First-principles data

| Crystal | Space group | Method | Remark | Result |
|---|---|---|---|---|
| C3H9N3O2 | #19 | r2SCAN+rVV10 | - | cell volume (Z = 4) 535.2 Å³ |
| CO2 | R-3c | r2SCAN+D3(BJ) | doubtful | unit-cell volume (hexagonal axes) 1002 Å³; number of formula units Z 24 |
| RbYS2 | #164 | sX-LDA | - | unit cell volume 105.5 Å³; number of formula units Z 1 |
| Mg3TeO6 | R-3 | DFT (r2SCAN) | - | unit cell volume (hexagonal axes, Z = 6) 661.2 Å³ |
| SrN (strontium mononitride) | #12 | DFT (r2SCAN) | - | unit cell volume 343.0 Å³; number of atoms in the cell 16 |
| Li2GeO3 (lithium metagermanate) | #36 | r2SCANh | - | volume of the conventional unit cell (24 atoms) 251.3 Å³ |
| TbHBr2 | P63/mmc | DFT (r2SCAN) | - | volume of the unit cell (8 atoms) 186.6 Å³ |
| PbZrBr6 | #149 | DFT-LDA | - | unit cell volume (8 atoms) 254.3 Å³ |
| SiTeH2 | P4/mmm | PET-OMAD-S (machine-learned potential) | - | volume of the unit cell 61.82 Å³; number of atoms in the cell 4 |
| RuPd | #129 | DFT-LDA | - | volume of the conventional unit cell (Z = 2) 54.57 Å³ |
| Sc2GeSiO7 | #8 | DFT (PBE) | - | conventional cell volume 269.7 Å³; number of formula units Z 2; volume per atom 12.26 Å³ |
| LuSc2TcC4 | Immm | DFT (r2SCAN) | - | unit cell volume (Z = 2) 193.3 Å³; volume per atom 12.08 Å³ |
| NaCl-type scandium monosulfide | - | DFT-LDA | - | conventional cell volume (Z = 4) 133.3 Å³ |
| CuFeI4 | #82 | DFT (r2SCAN) | not the ground state | volume of the conventional unit cell (Z = 2) 447.6 Å³ |
| SrBiAs | #63 | DFT (PBEsol) | - | conventional cell volume 352.4 Å³; number of formula units Z 4 |
| ScAuO2 | #194 | DFT (PBEsol) | - | unit cell volume (8 atoms) 108.8 Å³ |
| TaWC2 | #187 | DFT-LDA | - | conventional cell volume (Z = 1) 42.61 Å³; volume per atom 10.65 Å³ |
| V6TaMo | #123 | DFT (r2SCAN) | - | volume of the conventional unit cell (Z = 1) 113.3 Å³ |
| GaSnS2 | I4/mcm | DFT (r2SCAN) | - | unit cell volume (Z = 4) 385.1 Å³ |
| ZrAuCuAl | #216 | hybrid DFT (HSE06) | - | volume of the unit cell 267.1 Å³; number of atoms in the cell 16 |
| GaP (gallium(III) phosphide) | - | rVV10 | - | unit cell volume (Z = 4) 169.0 Å³ |
| Li2TaNbO6 | #12 | PET-OMat-S (machine-learned potential) | - | unit cell volume 511.3 Å³; number of atoms in the cell 40 |
| SrCu2S2 | #139 | hybrid DFT (HSE06) | - | unit cell volume (10 atoms) 181.3 Å³ |
| WV2C | #63 | DFT (PBEsol) | - | cell volume (Z = 4) 178.3 Å³ |